DFT results

formula & space group & theory & result \\
\hline
Li2PtBi & F-43m & r²SCAN & volume of the unit cell 275.2 Å³; number of atoms in the cell 16 \\
Al3GaN4 & P-43m & GGA-PBE & volume of the unit cell (8 atoms) 87.60 Å³; volume per atom 10.95 Å³ \\